Simulation summary

Within DFT-PBE, Ti₂BaAs₂O [P4/mmm, tetragonal] is found to have a magnetic moment per formula unit of 0.00 μB.
Within DFT-PBEsol, CsNdSe2 [R-3m] (remark: other calculations of this phase find no net moment) is found to have a total magnetic moment of 3.00 μB per formula unit.
Within HISS, CuAgSc₄ [P4/mmm, tetragonal] (remark: another spin order may be lower) is found to have a magnetic moment of 2.71 μB/formula unit.
Within DFT (r2SCAN), Fe2NiP [I-4] is found to have a magnetic moment per formula unit of 4.91 μB.
CuSbF₆ [Fm-3m, cubic] was studied in DFT (r2SCAN), where its net magnetic moment equals 0.00 μB per formula unit.
Mg₂₂ScY₃Ca₃ [R3m, rhombohedral] was studied in DFT (r2SCAN), where its magnetic moment equals 0.00 μB per formula unit.
IrRa₂H₄ [I4/mmm, tetragonal] was studied in DFT-PBEsol, where its total magnetic moment equals 0.00 μB/formula unit.
CuHg(SeO3)2 [P21/c] was studied in BEEF-vdW (remark: in its own antiferromagnetic order), where its magnetic moment per formula unit equals 0.00 μB.
Within hybrid DFT (HSE06), rhombohedral perovskite AlBiO₃ is found to have a net moment of 0.00 μB/formula unit.
Sn2RuTaO6 [Fm-3m] was studied in DFT-PBEsol (remark: another spin order may be lower), where its magnetic moment per formula unit equals 0.86 μB.
Co3NiCu3 [Imm2] was studied in DFT-PBEsol (remark: another spin order may be lower), where its net magnetic moment equals 5.31 μB/formula unit.
V3W5Cu2 [Pbcm] was studied in DFT (r2SCAN) (remark: the magnetic order is undecided), where its magnetic moment equals 0.43 μB/formula unit.
Pd₂PtCo₃ [C2/m, monoclinic] was studied in r2SCAN+rVV10 (remark: another spin order may be lower), where its total magnetic moment equals 6.99 μB per formula unit.
Within DFT (r2SCAN), Mg2NiRhO5 [Cc] (remark: another spin order may be lower) is found to have a total spin moment of 3.00 μB/formula unit.
Within DFT-PBEsol, Heusler AlCo₂Nb is found to have a magnetic moment of 1.99 μB per formula unit.
AuCuCs₂F₈ [Immm, orthorhombic] was studied in DFT (r2SCAN), where its total spin moment per formula unit equals 0.00 μB.
Sr8Ni4O15 [Pmmm] was studied in r2SCAN+U (remark: the magnetic order is undecided), where its net magnetisation per formula unit equals 2.00 μ_B.
BeHfGe [P6₃/mmc, hexagonal] was studied in DFT (r2SCAN), where its magnetic moment equals 0.00 μB per formula unit.
FePd [Pm-3m, cubic] was studied in DFT-PBE (remark: not the ground state), where its net moment per formula unit equals 3.46 μB.
Fe₃CrNb₂ [P6₃/mmc, hexagonal] was studied in DFT-PBEsol, where its total magnetic moment per formula unit equals 1.69 μB.
Within DFT-PBE, Ni₄HCl [P2/m, monoclinic] (remark: another spin order may be lower) is found to have a net moment of 1.90 μB/formula unit.
V₂SeO₄F₂ [Imma, orthorhombic] was studied in PBE+U (remark: another spin order may be lower), where its total spin moment per formula unit equals 4.00 μB.
Within r2SCAN+rVV10, TiSnS3 [P21/m] is found to have a total spin moment of 0.00 μB/formula unit.
Within DFT-PBE, Be₅Li₂H₁₂ [I-4, tetragonal] is found to have a net magnetisation per formula unit of 0.00 μ_B.